Calculated properties

| Crystal | Symmetry | Method | Result |
|---|---|---|---|
| Li2CoGaF8 | Cmmm | r2SCAN+U | formation energy relative to the convex hull 1 meV atom⁻¹; ρ 3.90 g/cm3 |
| Ag3Bi3ZrS8 | R-3m | r²SCAN | formation energy relative to the convex hull 24 meV atom⁻¹; crystal binding energy relative to isolated atoms 3.58 eV atom⁻¹; ρ 6.18 g/cm3; ΔH_f (incl. SOC) -0.535 eV atom⁻¹ |